Simulation summary

compound; space group; system; method; remark; result
BaZrSb2; R-3m, no. 166; -; HSE; -; calculated band gap 0.0 eV
Hf2TiNb4C5; C2/m, no. 12; neutral missing carbon atom, C-rich limit; r²SCAN; -; formation energy 2.0 eV
Y8Pt3Te4S; R-3m, no. 166; -; r²SCAN+rVV10; -; mean interband ε2 from 800 to 2500 nm 18
TiTaMn2Ir2Al2; P-4m2, no. 115; -; r²SCAN; -; "electrons per atom (filled shells, Ti 3d) 2.9; band centre from the Fermi level (filled shells, Ti 3d) -2.68 eV; electrons per atom (filled shells, Ta 5d) 3.9; band centre from the Fermi level (filled shells, Ta 5d) -3.55 eV; electrons per atom (filled shells, Mn 3d) 6.0; band centre from the Fermi level (filled shells, Mn 3d) -1.53 eV"
Ca3Pd; Pnma, no. 62; -; r²SCAN; -; "interband ε2 (0.5 eV) 81; interband ε2 (0.75 eV) 46; interband ε2 (1 eV) 29; interband ε2 (1.25 eV) 19; interband ε2 (1.5 eV) 13; interband ε2 (2 eV) 6.3"
ErNi4Cd; F-43m; -; r²SCAN; -; "mean Bader charge (Er) 1.53 e; mean Bader charge (Ni) -0.40 e; mean Bader charge (Cd) 0.09 e"
Sr2ZrTiO6; C2/m, no. 12; -; DSH; -; calculated smallest direct gap 5.428 eV
TlAs4O6I; P6/mmm; -; r²SCAN+rVV10 shifted to the HSE06 gap; -; "refractive index at 589 nm (across c) 2.26; refractive index at 589 nm (along c) 2.10"
CsLi3Sr4Cl12; Im-3, no. 204; -; r²SCAN+rVV10; -; formation energy -2.5 eV/atom
Ru2As3P; Pm; -; r²SCAN + SOC; The undoped crystal's own electrons and holes change the coefficient by 10 μV/K or more up to 10¹⁸ per cm³ at 600 K and up to 10²⁰ at 900 K, and the second set's often at heavier doping and lower temperature too. Those values hang on the gap, and on giving electrons and holes the same relaxation time. r2SCAN usually makes a gap too narrow. HSE06 gives these bands a gap of 0.84 eV; "undoped conductivity over relaxation time (best conducting, 300 K) 0.00035 ×10¹⁸ per Ω m s; undoped conductivity over relaxation time (best conducting, 600 K) 0.098 ×10¹⁸ per Ω m s; undoped conductivity over relaxation time (best conducting, 900 K) 0.85 ×10¹⁸ per Ω m s; undoped conductivity over relaxation time (second, 300 K) 0.00025 ×10¹⁸ per Ω m s; undoped conductivity over relaxation time (second, 600 K) 0.076 ×10¹⁸ per Ω m s; undoped conductivity over relaxation time (second, 900 K) 0.74 ×10¹⁸ per Ω m s"
3R-AgScO2; -; (01-15) surface plane, terminated by a half layer of Ag, with O beneath; r²SCAN; -; outer atoms move out from slab middle (Ag) -0.64 Å
BaMg2AgGa; I4mm, no. 107; -; r²SCAN; -; "electrons per atom (filled shells, Ba 5p) 6.0; band centre from the Fermi level (filled shells, Ba 5p) -13.80 eV; electrons per atom (filled shells, Ag 4d) 9.9; band centre from the Fermi level (filled shells, Ag 4d) -5.02 eV; electrons per atom (filled shells, Ga 4s) 1.7; band centre from the Fermi level (filled shells, Ga 4s) -5.89 eV"
Ca4Hf3RuO12; P4/mmm, no. 123; -; r²SCAN; -; "density 6.277 g/cm³; mean distance to the nearest neighbour 2.163 Å; lattice constant a 4.031 Å; lattice constant c 16.10 Å; mean distance from the Ca site to its 12 nearest neighbours 2.849 Å"
ScSb3Te6; R-3m, no. 166; tin atom occupying an antimony lattice site; r²SCAN+rVV10, against HSE06's band edges; -; "defect's deepest level, from the nearer band edge 0.16 eV; defect's acceptor level, above the valence-band top 0.16 eV; defect's classical barrier to capture 1.59 eV; peak energy of the acceptor's emission 0.74 eV"
K2SrBe2F8; R-3m; -; r²SCAN; -; "gap slope with pressure 117 meV/GPa; calculated gap slope with log volume -5.81 eV; calculated least direct gap slope with log volume -5.79 eV; hydrostatic bulk modulus 49.6 GPa"
cubic ZrO2(110)/cubic MgRh2O4(110); -; -; r²SCAN+rVV10 with HSE06 band edges; -; "valence offset (film less substrate) -1.68 eV; conduction offset (film less substrate) 0.199 eV"